Computed values

When the interface between amorphous Al0.6Sc0.4O1.5 and GaSb is calculated with r2SCAN with hybrid band edges (remark: a learned potential made the glass; this method failed its lab check), the conduction band discontinuity (barrier for electrons) is 2.266 eV and the valence band discontinuity (barrier for holes) is 3.733 eV.
When the S self-interstitial in berndtite (stannic sulfide) (P-3m1, #164) is calculated with r2SCAN+rVV10 with HSE06 band edges, the (+4/+3) defect level above the top of the valence band is 0.32 eV, the (+4/+3) defect level below the bottom of the conduction band is 2.00 eV, the (+3/+2) defect level above the top of the valence band is 0.46 eV, the (+3/+2) defect level below the bottom of the conduction band is 1.86 eV, the (+2/+1) defect level above the top of the valence band is 0.93 eV and the (+2/+1) defect level below the bottom of the conduction band is 1.39 eV.
When Na2Tm2US6 (C2/m, #12) is calculated with r2SCAN meta-GGA, the electron effective mass at 8° from the a axis is 11 m₀, the me* along b is 22 m₀ and the electron effective mass at 8° from the normal to the ab plane is 36 m₀.
We ran HISS on the neutral B interstitial in La2Pd6Zn (P-3m1, #164) (27-atom supercell) and found that its DOS near EF (about ±0.4 eV) is 0.248 states/eV per atom.
We ran r2SCAN meta-GGA on BaTeS2O8 (C2/m) and found that its electron density-of-states effective mass is 6.0 m₀, its CB effective density of states at 300 K is 3.7e+20 cm⁻³, its energy separation between the two lowest conduction bands is 0.43 eV, its hole effective mass mh* is 10 m₀, its hole DOS effective mass is 10 m₀ and its Nv at 300 K is 8.2e+20 cm⁻³.
We ran r2SCAN+rVV10 on a-CaO-Al2O3-SiO2 (molar ratio 49.1:22.7:28.2) (remark: a learned potential made the glass) and found that its Cahill-Pohl minimum thermal conductivity at 300 K is 1.1 W m-1 K-1, its Cahill-Pohl lower limit to the thermal conductivity at high T is 1.3 W m-1 K-1, its compressional wave velocity is 6.26 km s⁻¹ and its transverse speed of sound is 3.36 km s⁻¹.
We ran SevenNet-0 (machine-learned potential) on Fe3Al (Fm-3m) (+1% biaxial strain in the (001) plane) and found that its softest optical mode frequency at q = 0 (negative if unstable) is 146.9 cm⁻¹.
When Tb2CuInC (P4/mmm, #123) is calculated with MVS, the DOS near EF (about ±0.4 eV) is 1.146 states/eV per atom, the spin polarization P close to the Fermi level is -46.62 % and the maximum local spin moment is 6.051 μB.
When the Ni2Si(101)/Bi2GeTe4(0001) interface is calculated with r2SCAN+rVV10 with HSE06 band edges (remark: this method failed a lab check: a barrier's change between two metals on one substrate), the p-SBH is 0.474 eV.
We ran HSE06 hybrid DFT on ThOsH6 (R-3m, #166) (biaxially strained by +2% in the (10-10) plane) and found that its calculated E_gap is 3.1 eV.
We ran r2SCAN with HSE06 band edges on the Cu self-interstitial in Cu2SiS3 (Cmc2_1, #36) (defect formation energy minimized over growth conditions) and found that its energy of formation for net charge +1 with the electron chemical potential at the VBM is 0.59 eV and its energy of formation for net charge -1 with the electron chemical potential at the VBM is 3.68 eV.
When K3CrH7 (Fmm2, #42) is calculated with r2SCAN meta-GGA, the magnetic moment is 0.0 μB per atom.